First-principles data

1. TiCr3C2N2 (space group C2/m): HSEsol volume of the conventional unit cell (Z = 2) 132.1 Å³
2. Zn₂SSe (space group R3m): GGA-PBEsol volume of the conventional unit cell (hexagonal axes) 249.5 Å³, number of atoms in the cell 12, volume per atom 20.80 Å³
3. TaBiSr₂O₆ (space group P4/mmm): GGA-PBE volume of the conventional unit cell 156.4 Å³, number of formula units Z 1
4. Ni₃Co₃Fe₂B₄ (space group Amm2): GGA-PBEsol volume of the conventional unit cell 204.3 Å³, number of atoms in the cell 24
5. Si2COS (space group Cc): GGA-PBEsol volume of the conventional unit cell 313.3 Å³, number of atoms in the cell 20
6. SnRh₂V (space group I4/mmm): HSE volume of the conventional unit cell (8 atoms) 122.0 Å³
7. BaRh2Zn (space group C2/m): HSE volume of the conventional unit cell (8 atoms) 187.8 Å³
8. Yb2Ta3Ge4 (space group P21/c): r²SCAN volume of the conventional unit cell (Z = 2) 331.2 Å³
9. GaCu₆Ge (space group P6̄m2): r²SCAN volume of the conventional unit cell 98.09 Å³, number of atoms in the cell 8
10. HgMg₃Se₂Te₂ (space group Amm2): r²SCAN volume of the conventional unit cell 488.0 Å³, number of atoms in the cell 16
11. Hf2Co3InSn (space group R3m): r²SCAN volume of the conventional unit cell (hexagonal axes, 21 atoms) 350.1 Å³
12. ZrTiAg (space group P4/nmm): r2SCAN+SOC volume of the conventional unit cell (Z = 2) 114.3 Å³
13. Sn (space group Cmcm): GFN1-xTB (tight binding) volume of the conventional unit cell 892.5 Å³, number of atoms in the cell 24, volume per atom 37.19 Å³
14. Al₃B₅Sb₈ (space group Pm): DFT-LDA volume of the conventional unit cell 330.8 Å³, number of atoms in the cell 16
15. NaSnP (space group P63mc): PET-MAD-S 1.6 (machine-learned potential) volume of the conventional unit cell (6 atoms) 151.4 Å³
16. HfSSe (space group P3m1): rVV10 volume of the conventional unit cell (12 atoms) 289.1 Å³
17. NbAu₃Se₄ (space group P4̄3m): SCAN volume of the conventional unit cell (8 atoms) 211.8 Å³
18. AgInSeS (space group I212121): r²SCAN volume of the conventional unit cell 419.6 Å³, number of atoms in the cell 16
19. chalcostibite CuSbS₂: r2SCAN+D3(BJ)-ATM volume of the conventional unit cell 329.0 Å³, number of formula units Z 4
20. CaF2-type CoSi₂: r²SCAN volume of the conventional unit cell (Z = 4) 151.5 Å³, volume per atom 12.62 Å³
21. Sn₄Se₃S (space group Pm3̄m): PET-MAD-S 1.6 (machine-learned potential) volume of the conventional unit cell (8 atoms) 214.2 Å³
22. Ga5BAs6 (space group P3m1): GGA-PBEsol volume of the conventional unit cell 257.8 Å³, number of formula units Z 1
23. Hf (space group Fm3̄m): GGA-PBEsol volume of the conventional unit cell (4 atoms) 85.95 Å³
24. Ga₇Ru₂La₃ (space group Cmmm): r²SCAN volume of the conventional unit cell 520.8 Å³, number of atoms in the cell 24